Rb1 S1 Tl1 (P4/nmm) was studied in r2SCAN+rVV10, where its volume of the unit cell equals 190.4 Å³ and its number of atoms in the cell equals 6. Within r2SCAN+rVV10, o-B6Se is found to have a conventional cell volume (28 atoms) of 265.4 Å³. Pb5ZnSe6 (C2/m) was studied in LDA, where its unit cell volume equals 613.1 Å³, its number of formula units Z equals 2 and its volume per atom equals 25.55 Å³. Within r2SCAN, ordered PbSn0.5Ge0.5 (P-4m2) is found to have a unit cell volume of 141.0 Å³ and a number of atoms in the cell of 4.